crystal	symmetry	functional	remark	result
orthorhombic CrMnAs₂	Pmma, No. 51	r²SCAN	-	E_above_hull 18 meV per atom; cohesive energy Ec 3.53 eV per atom; density of states at the Fermi level 0.36 per eV per atom; γ_band 3.36 mJ/(mol K²); mass density 6.15 g cm⁻³
trigonal ordered ZnGa₀.₂₅Al₁.₇₅	P3̄m1, No. 164	r²SCAN	-	E_above_hull 41 meV per atom; cohesive energy Ec 2.78 eV per atom; density of states at the Fermi level 0.34 per eV per atom; γ_band 2.43 mJ/(mol K²); mass density 4.62 g cm⁻³
rhombohedral Pt₃Ag₂	R3̄m, No. 166	r²SCAN	-	E_above_hull 22 meV per atom; cohesive energy Ec 4.60 eV per atom; density of states at the Fermi level 0.75 per eV per atom; γ_band 8.80 mJ/(mol K²); mass density 16.76 g cm⁻³; ΔHf (incl. SOC) -0.038 eV per atom
La7Zn3	C2/m	r²SCAN	-	E_above_hull 29 meV per atom; cohesive energy Ec 3.38 eV per atom; density of states at the Fermi level 0.97 per eV per atom; γ_band 22.9 mJ/(mol K²); mass density 6.39 g cm⁻³
orthorhombic La₅RuSi₂	Pbam, No. 55	r²SCAN	-	E_above_hull 0.0 meV per atom; cohesive energy Ec 5.01 eV per atom; density of states at the Fermi level 0.84 per eV per atom; γ_band 15.92 mJ/(mol K²); mass density 6.19 g cm⁻³
YPdCu4	F-43m	r²SCAN	-	E_above_hull 0.0 meV per atom; cohesive energy Ec 4.32 eV per atom; density of states at the Fermi level 0.65 per eV per atom; γ_band 9.18 mJ/(mol K²); mass density 8.65 g cm⁻³
tetragonal Co₃PdPt₁₂	P4/mmm, No. 123	r²SCAN	-	E_above_hull 0.0 meV per atom; cohesive energy Ec 5.52 eV per atom; density of states at the Fermi level 0.87 per eV per atom; γ_band 32.8 mJ/(mol K²); mass density 18.58 g cm⁻³; ΔHf (incl. SOC) -0.104 eV per atom
tetragonal W₄Cr₃	I4/mmm, No. 139	r²SCAN	-	E_above_hull 172 meV per atom; cohesive energy Ec 5.88 eV per atom; density of states at the Fermi level 0.36 per eV per atom; γ_band 6.02 mJ/(mol K²); mass density 14.73 g cm⁻³; ΔHf (incl. SOC) 0.179 eV per atom
cubic MoFe₂	Fd3̄m, No. 227	r²SCAN	-	E_above_hull 149 meV per atom; cohesive energy Ec 4.84 eV per atom; density of states at the Fermi level 1.00 per eV per atom; γ_band 7.11 mJ/(mol K²); mass density 8.85 g cm⁻³
NdB2C2	P4/mbm	r²SCAN	-	E_above_hull 0.0 meV per atom; density of states at the Fermi level 0.19 per eV per atom; γ_band 2.25 mJ/(mol K²); mass density 5.68 g cm⁻³
monoclinic Fe₆CN₂	C2/m, No. 12	r²SCAN	-	E_above_hull 137 meV per atom; cohesive energy Ec 4.96 eV per atom; density of states at the Fermi level 0.53 per eV per atom; γ_band 11.16 mJ/(mol K²); mass density 6.93 g cm⁻³
rhombohedral Ag₇BiF₁₂	R3̄, No. 148	r²SCAN	-	E_above_hull 99 meV per atom; cohesive energy Ec 3.06 eV per atom; density of states at the Fermi level 0.47 per eV per atom; γ_band 22.2 mJ/(mol K²); mass density 6.40 g cm⁻³; ΔHf (incl. SOC) -1.381 eV per atom
hexagonal Ca₆Ir₅Al₇	P6₃/mcm, No. 193	r²SCAN	-	E_above_hull 13 meV per atom; cohesive energy Ec 4.78 eV per atom; density of states at the Fermi level 0.73 per eV per atom; γ_band 31.0 mJ/(mol K²); mass density 6.90 g cm⁻³; ΔHf (incl. SOC) -0.710 eV per atom
tetragonal Ti₂CoCu	P4/mmm, No. 123	r²SCAN	-	E_above_hull 51 meV per atom; cohesive energy Ec 4.72 eV per atom; density of states at the Fermi level 0.51 per eV per atom; γ_band 4.80 mJ/(mol K²); mass density 6.52 g cm⁻³
orthorhombic ZrMnAs	Pnma, No. 62	r²SCAN	-	E_above_hull 21 meV per atom; cohesive energy Ec 4.80 eV per atom; density of states at the Fermi level 0.60 per eV per atom; γ_band 4.23 mJ/(mol K²); mass density 7.39 g cm⁻³
monoclinic Ta₄Pd₃S₁₆	C2/m, No. 12	r2SCAN+rVV10	-	E_above_hull 60 meV per atom; cohesive energy Ec 4.92 eV per atom; density of states at the Fermi level 0.11 per eV per atom; γ_band 6.2 mJ/(mol K²); mass density 5.77 g cm⁻³; ΔHf (incl. SOC) -0.751 eV per atom
rhombohedral Sc₄CoNi₂Cu	R3̄m, No. 166	r²SCAN	-	E_above_hull 12 meV per atom; cohesive energy Ec 4.63 eV per atom; density of states at the Fermi level 0.51 per eV per atom; γ_band 9.52 mJ/(mol K²); mass density 5.47 g cm⁻³
orthorhombic TiCuAu₂	Pmmn, No. 59	r²SCAN	-	E_above_hull 60 meV per atom; cohesive energy Ec 4.16 eV per atom; density of states at the Fermi level 0.59 per eV per atom; γ_band 5.52 mJ/(mol K²); mass density 13.5 g cm⁻³; ΔHf (incl. SOC) -0.338 eV per atom
monoclinic Y₂Ni₂Ga₃	C2/m, No. 12	r²SCAN	-	E_above_hull 63 meV per atom; cohesive energy Ec 4.35 eV per atom; density of states at the Fermi level 0.71 per eV per atom; γ_band 11.76 mJ/(mol K²); mass density 6.84 g cm⁻³
monoclinic LiAc₂IrO₆	P2₁/c, No. 14	r²SCAN	-	E_above_hull 0.0 meV per atom; cohesive energy Ec 5.87 eV per atom; density of states at the Fermi level 0.15 per eV per atom; γ_band 3.6 mJ/(mol K²); mass density 9.77 g cm⁻³; ΔHf (incl. SOC) -2.595 eV per atom
monoclinic AgBiAuTe₃	P2₁/m, No. 11	r2SCAN+rVV10	-	E_above_hull 70 meV per atom; cohesive energy Ec 2.93 eV per atom; density of states at the Fermi level 0.43 per eV per atom; γ_band 6.06 mJ/(mol K²); mass density 8.67 g cm⁻³; ΔHf (incl. SOC) -0.062 eV per atom
hexagonal Ca₂Rh₁₂Ge₇	P6̄, No. 174	r²SCAN	-	E_above_hull 0.0 meV per atom; cohesive energy Ec 5.27 eV per atom; density of states at the Fermi level 0.47 per eV per atom; γ_band 23.1 mJ/(mol K²); mass density 9.24 g cm⁻³
HfRuRhGa	F-43m	r²SCAN	-	E_above_hull 0.0 meV per atom; cohesive energy Ec 6.12 eV per atom; density of states at the Fermi level 0.08 per eV per atom; γ_band 0.76 mJ/(mol K²); mass density 12.4 g cm⁻³; ΔHf (incl. SOC) -0.886 eV per atom
CuPdO2	Pmmm	r2SCAN+U	-	E_above_hull 60 meV per atom; density of states at the Fermi level 0.14 per eV per atom; γ_band 1.28 mJ/(mol K²); mass density 7.16 g cm⁻³
tetragonal Au₃Zn₄Ga	P4/mmm, No. 123	r²SCAN	-	E_above_hull 64 meV per atom; cohesive energy Ec 2.52 eV per atom; density of states at the Fermi level 0.26 per eV per atom; γ_band 4.88 mJ/(mol K²); mass density 12.19 g cm⁻³; ΔHf (incl. SOC) -0.155 eV per atom
tetragonal NdNi₂Sn₂	P4/nmm, No. 129	r²SCAN	4f levels left out	E_above_hull 0.0 meV per atom; density of states at the Fermi level 0.57 per eV per atom; γ_band 6.70 mJ/(mol K²); mass density 8.40 g cm⁻³; ΔHf (incl. SOC) -0.546 eV per atom
orthorhombic La₂SbTe	Pmmn, No. 59	r2SCAN+rVV10	-	E_above_hull 0.0 meV per atom; cohesive energy Ec 5.16 eV per atom; density of states at the Fermi level 0.45 per eV per atom; γ_band 4.20 mJ/(mol K²); mass density 6.38 g cm⁻³; ΔHf (incl. SOC) -1.720 eV per atom
hexagonal Nb₃NiAl₃Ge₂	P6̄2m, No. 189	r²SCAN	-	E_above_hull 86 meV per atom; cohesive energy Ec 5.17 eV per atom; density of states at the Fermi level 0.26 per eV per atom; γ_band 5.58 mJ/(mol K²); mass density 6.86 g cm⁻³
monoclinic Y₂Cr₄Co₃C₃	C2/c, No. 15	r²SCAN	-	E_above_hull 136 meV per atom; cohesive energy Ec 5.02 eV per atom; density of states at the Fermi level 0.53 per eV per atom; γ_band 15.1 mJ/(mol K²); mass density 6.54 g cm⁻³
tetragonal Ti₈Nb	I4/mmm, No. 139	r²SCAN	-	E_above_hull 94 meV per atom; cohesive energy Ec 4.78 eV per atom; density of states at the Fermi level 1.50 per eV per atom; γ_band 31.86 mJ/(mol K²); mass density 5.04 g cm⁻³
tetragonal SrAg₃Au	I4mm, No. 107	r²SCAN	-	E_above_hull 60 meV per atom; cohesive energy Ec 3.05 eV per atom; density of states at the Fermi level 0.41 per eV per atom; γ_band 4.80 mJ/(mol K²); mass density 8.83 g cm⁻³; ΔHf (incl. SOC) -0.286 eV per atom
SrCoZn11	C2/m	r²SCAN	-	E_above_hull 88 meV per atom; cohesive energy Ec 1.87 eV per atom; density of states at the Fermi level 0.31 per eV per atom; γ_band 9.5 mJ/(mol K²); mass density 7.12 g cm⁻³